Calculated properties

Compound  Space group  Functional  Remark  Result
Sc2InAlN4  C2/m  PET-OMat-S (machine-learned potential)  -  cell volume V 178.4 Å³; number of atoms in the cell 16; volume per atom 11.15 Å³
cubic WIr7  Fm-3m  HSEsol  -  cell volume V (Z = 4) 444.7 Å³; volume per atom 13.90 Å³
hexagonal ZrSeTe  P-6m2  PBE+D3(BJ)  -  cell volume V 160.0 Å³; number of formula units Z 2
tetragonal TiCoGe2  P4/nmm  PBEsol  -  cell volume V 112.2 Å³; number of formula units Z 2
monoclinic Hf4NO  P2_1/c  PBEsol  -  cell volume V (Z = 2) 179.6 Å³; volume per atom 14.96 Å³
monoclinic Sn2HfGeP4  Cm  LDA  -  cell volume V 393.9 Å³; number of formula units Z 2
LiMgAs  F-43m  r2SCAN  -  cell volume V 235.6 Å³; number of atoms in the cell 12; volume per atom 19.64 Å³
trigonal CoCuAl3  P3m1  CHGNet 0.3.0 (machine-learned potential)  -  cell volume V 70.66 Å³; number of atoms in the cell 5
B2 TiFe  -  EAM (force field)  -  cell volume V (Z = 1) 28.14 Å³
orthorhombic CrO(OH)  Pmn2_1  r²SCAN+U+rVV10  -  cell volume V 62.00 Å³; number of atoms in the cell 8
monoclinic CuMnInTe3  Cm  r2SCAN  -  cell volume V 367.8 Å³; number of atoms in the cell 12
orthorhombic NbPt  Pnma  r2SCAN  -  cell volume V 139.5 Å³; number of atoms in the cell 8
Sc2Mg3Ag4  P-3m1  r2SCAN  -  cell volume V 174.1 Å³; number of formula units Z 1
monoclinic Ti6Ir5Ge  C2/m  r2SCAN  -  cell volume V 358.8 Å³; number of atoms in the cell 24
hexagonal TaWMoN3  P-6m2  PET-OMAD-S (machine-learned potential)  -  cell volume V (Z = 2) 122.6 Å³
tetragonal BaSr2SnC  P4/mmm  MACE-MPA-0 (machine-learned potential)  doubtful: it relaxed to a cell whose proportions differ from the given one's by over 8%  cell volume V 167.9 Å³; number of atoms in the cell 5
tetragonal Na2AlH5  P4/mmm  r²SCAN0  -  cell volume V (8 atoms) 95.60 Å³; volume per atom 11.95 Å³
tetragonal Au2AgIn  I4/mmm  optB86b-vdW  -  cell volume V (Z = 2) 146.9 Å³
trigonal GeBiSb3S7  P3m1  rev-vdW-DF2  -  cell volume V (12 atoms) 286.7 Å³
GaMoO4  C2/m  r²SCAN+U+rVV10  -  cell volume V (Z = 4) 247.7 Å³; volume per atom 10.32 Å³
tetragonal Zn3BeO4  I-42m  r2SCAN  -  cell volume V (Z = 2) 165.6 Å³; volume per atom 10.35 Å³
tetragonal GaAl2N3  I4/mmm  LDA  -  cell volume V 101.8 Å³; number of atoms in the cell 12
orthorhombic MnFe2Pd  Pmma  r2SCAN  -  cell volume V 215.7 Å³; number of formula units Z 4
rhombohedral V3C2  R-3c  PBEsol  -  cell volume V (hexagonal axes, Z = 6) 299.5 Å³; volume per atom 9.985 Å³
pyrochlore Cd2Sb2O7  -  SevenNet-l3i5 (machine-learned potential)  -  cell volume V 1139 Å³; number of formula units Z 8
YNi2Ge  P63/mmc  r2SCAN  -  cell volume V 129.8 Å³; number of formula units Z 2
ZnSiN2  P21/c  PET-MAD-S 1.6 (machine-learned potential)  -  cell volume V 173.1 Å³; number of atoms in the cell 16; volume per atom 10.82 Å³
AgScS2  Pnma  r²SCANh  -  cell volume V 319.4 Å³; number of formula units Z 4
orthorhombic HfCu3  Pmmn  PET-OMat-S (machine-learned potential)  -  cell volume V 113.1 Å³; number of atoms in the cell 8
TaNbN2  P3m1  revPBE  -  cell volume V 53.36 Å³; number of atoms in the cell 4; volume per atom 13.34 Å³
tetragonal YRhGe3  I4mm  r2SCAN  -  cell volume V 188.7 Å³; number of formula units Z 2; volume per atom 18.87 Å³
CaYCuTe3  Cmcm  r²SCAN+rVV10  -  cell volume V (24 atoms) 673.7 Å³